Calculated properties

[PBEsol] ordered Zr0.75Ti0.25Sb (space group P-6m2, no. 187), P-6m2 order with 50% unlike pairs: density of states within about 0.4 eV of the Fermi energy = 0.537 states/eV per atom, maximum phonon frequency at Γ (simulation cell) = 251.3 1/cm, energy relative to the ordered P3m1 structure = 0.049 meV atom⁻¹
[r2SCAN with HSE06 band edges] ordered Mg0.125Zn0.875Se (space group F-43m, no. 216), V(Mg) defect (remark: further charges may be stable): emission FWHM at room temperature for electron capture in charge state -1 = 0.36 eV
[r2SCAN+rVV10] ML WSSe (Se side down)/TaN (100): interface distance d = 2.85 angstrom, work function Φ of the contact = 3.11 eV, vacuum-level shift ΔE_vac upon sheet adsorption = 1.34 eV
[r2SCAN] tin(II) metaphosphate (space group C222_1, no. 20), 119Sn Mössbauer spectrum: isomer shift (IS) at the Sn site relative to CaSnO3 or SnO2 = 3.57 mm/s, quadrupolar splitting for Sn = 1.51 mm/s, V_zz(Sn) = -18.0 ×10²¹ V/m², quadrupole asymmetry parameter for tin = 0.20
[HSE06] Cu2ZnSiSe2S2 (space group C2, no. 5), Mg(Cu) defect: (+1/0) level relative to the valence band maximum = 2.03 eV, (+1/0) level's depth below the conduction band minimum = 0.03 eV
[r2SCAN] Ti2Ni2RhIrGa2 (space group P-4m2): closest Ni–Ga contact distance = 2.59 angstrom, closest Rh–Ga contact distance = 2.59 angstrom, closest Ti–Ir contact distance = 2.60 angstrom, closest Ti–Ni contact distance = 2.60 angstrom
[r2SCAN] Y4Zr3O12 (space group P-1, no. 2): rms displacement u_rms of Y along [100] at T = 298 K = 0.065 angstrom, square root of the b-axis mean-square displacement of Y at 298 K = 0.060 angstrom, root mean square atomic displacement (Y, ∥ c, 298 K) = 0.063 angstrom, rms displacement u_rms of Zr along [100] at T = 298 K = 0.057 angstrom, square root of the b-axis mean-square displacement of Zr at 298 K = 0.058 angstrom, root mean square atomic displacement (Zr, ∥ c, 298 K) = 0.066 angstrom
[r2SCAN] Ru2TaIn (space group P4/mmm): DOS at E_F = 0.27 per eV per atom
[r2SCAN+rVV10 shifted to the HSE06 gap] Ba4SbAsBr2 (space group P2/m, no. 10): calculated absorption onset relative to the band gap = 0.15 eV, energy at which direct absorption first reaches 10 per micrometre = 2.15 eV, direct contribution to the absorption coefficient at 589 nm = 9.6 per μm, ideal PCE at 0.5 μm absorber thickness (direct transitions only) = 29.0 %
[r2SCAN+rVV10 shifted to the HSE06 gap] GeTeCl (space group P-1): n at 589 nm along the indicatrix axis 20° from the crystallographic c axis = 2.81, refractive index at 589 nm in a direction 56° from the b axis = 2.89, principal refractive index at 589 nm (38° from a) = 3.38
[HSE06 with spin–orbit coupling] clinopyroxene-type lithium metavanadate, hole carriers (remark: The holes are so heavy that they may hop rather than move in bands, which the calculation assumes): maximum S²σ/τ at room temperature = 16 ×10¹⁰ W/(m K² s), maximum S²σ/τ at 600 K = 21 ×10¹⁰ W/(m K² s), maximum S²σ/τ at 900 K = 21 ×10¹⁰ W/(m K² s)
[r2SCAN] Pd4Cu3Sb (space group Pmma, no. 51): V_zz(Sb) = -8.37 ×10²¹ V/m², quadrupole asymmetry parameter for antimony = 0.70, magnitude of e²qQ/h at the Sb site = 110 MHz, highest zero-field quadrupole resonance frequency of the Sb nuclei = 30.5 MHz
[G0W0 with spin-orbit coupling] BiAlO3 (space group Cc, no. 9): calculated band-gap energy = 4.44 eV
[r2SCAN] SrLaNi2Sb2 (space group P-3m1): closest Ni–Sb contact distance = 2.52 angstrom, closest La–Ni contact distance = 3.25 angstrom, closest Sr–Sb contact distance = 3.39 angstrom
[PBEsol] ordered Si0.75Ge0.25O2 (space group P2, no. 3): volume per atom = 8.1 Å3/atom
[HSE06] CaThV2O8 (space group I-4m2, no. 119): calculated E_g (direct) = 4.67 eV, crystallographic density D_x = 4.91 g/cc, formation energy with respect to competing phases = -61 meV atom⁻¹
[r2SCAN] NaPd2Ge2 (space group I4/mmm): V_zz(Na) = -0.27 ×10²¹ V/m², quadrupole asymmetry parameter for sodium = 0.00, magnitude of e²qQ/h at the Na site = 0.686 MHz, highest zero-field quadrupole resonance frequency of the Na nuclei = 0.343 MHz, V_zz(Pd) = 2.60 ×10²¹ V/m², quadrupole asymmetry parameter for palladium = 0.00
[r2SCAN+rVV10] aluminum monosulfide (space group C2/m, no. 12): average volume of aluminum atoms by Bader partitioning = 7.7 Å3, average volume of sulfur atoms by Bader partitioning = 33.4 Å3
[r2SCAN+rVV10] Sr4OBr6 (space group P6_3mc, no. 186), at 600 K: lattice thermal conductivity = 0.53 W m-1 K-1, lattice thermal conductivity without isotope scattering = 0.53 W m-1 K-1, lattice thermal conductivity at a grain size of 100 nm = 0.50 W m-1 K-1, lattice thermal diffusivity α_L = 0.37 mm²/s, ρc_v = 1.43 MJ/(m³ K), heat-capacity-weighted anharmonic linewidth (% of frequency) = 7.6
[r2SCAN] Sc2MnIn (space group P4/mmm, no. 123): total magnetic moment per atom = 0.76 Bohr magnetons per atom
[r2SCAN] Mo2As2P (space group Cm, no. 8): E_form = -0.37 eV/atom
[r2SCAN] Ca2Zn5Ge (space group Cmcm, no. 63): 3d-projected local density of states at the Fermi level per eV per calcium atom = 0.64, 3d-projected local density of states at the Fermi level per eV per zinc atom = 0.011, 4s-projected local density of states at the Fermi level per eV per germanium atom = 0.022, 4p-projected local density of states at the Fermi level per eV per germanium atom = 0.71
[r2SCAN+rVV10 with HSE06 band edges] CaAg2SiSe4 (space group I222, no. 23), Sr(Ag) defect, in the growth that favours it most (remark: further charges may be stable): ΔE_f(q = +1) with the Fermi energy at the VBM = 0.75 eV, ΔE_f(q = 0) with the Fermi energy at the VBM = 1.54 eV, ΔE_f(q = -1) with the Fermi energy at the VBM = 2.84 eV
[r2SCAN+rVV10] Pt2Si3 (0001) deposited on Fe3Al2Si4 (001): interfacial work of separation = 3.44 J m-2, minimum interfacial distance = 2.15 angstrom, contact potential difference (CPD) = 0.669 eV
[r2SCAN+rVV10] Cs(O2)4 (space group Immm, no. 71): volume per atom = 15.0 Å3/atom
[r2SCAN] Ti3MoIr2 (space group P-3m1), species: O2: −ΔE_rxn for O2 uptake = 8.96 eV per molecule, first-step gravimetric O2 capacity = 5.1 %
[TM] Sr2In3Bi2 (space group C2/m, no. 12), (100) slab, 11.2 Å film: vacuum work function = 3.62 eV
[r2SCAN] SrAl2As2O7 (space group R32), at 300 K: Λ_median of heat-carrying phonons = 22 nm, median group velocity of heat-carrying phonons = 2.7 km s⁻¹, median phonon lifetime (heat-carrying modes) = 7.2 ps
[r2SCAN+rVV10] Eu2Cl5 (space group C2/c, no. 15): 5d-projected local density of states at the Fermi level per eV per europium atom = 0.023, 4f-projected local density of states at the Fermi level per eV per europium atom = 4.92, 3p-projected local density of states at the Fermi level per eV per chlorine atom = 0.081
[HSE06] Mo3Se2S2 (space group P1, no. 1): largest unsigned sphere-projected magnetic moment among molybdenum sites = 0.47 Bohr magnetons
[HSE06 with spin–orbit coupling] ordered Mg0.5Hg0.5S (space group P-4m2, no. 115), hole carriers: maximum S²σ/τ at room temperature = 12 ×10¹⁰ W/(m K² s), maximum S²σ/τ at 600 K = 41 ×10¹⁰ W/(m K² s), maximum S²σ/τ at 900 K = 71 ×10¹⁰ W/(m K² s)
[r2SCAN] BaGaGeH (space group P3m1, no. 156): modulus of rigidity = 39.5 GPa, tensile modulus = 93.5 GPa, Poisson coefficient = 0.18, crystallographic density D_x = 5.48 g/cc, bulk modulus of elasticity = 47.9 GPa, universal elastic anisotropy (A_U) = 0.95